Simulation summary

Q: What does optB86b-vdW give for BaFe₂Se₃ (space group Pnma) (remark: in its own antiferromagnetic order)?
A: The net magnetic moment is 0.00 μB per formula unit.

Task: estimate the r²SCAN result for Li₄C₄As (space group P2₁/m).
Answer: total magnetic moment 0.00 μB per formula unit